With r²SCAN+rVV10, we obtain for AgAl2PSe2 (I-4m2) a formation energy of -0.69 eV per atom.
Calculations on hexagonal Hf3MoN4 (P-6m2) with SevenNet-0 (machine-learned potential) yield a formation energy of -1.37 eV per atom.
With r²SCAN+rVV10, we obtain for NaLiF2 (P3m1) a formation energy of -2.99 eV per atom.
Calculations on tetragonal Li5Al4Sn (P4/mmm) with DFT (r2SCAN) yield a formation energy of -0.12 eV per atom.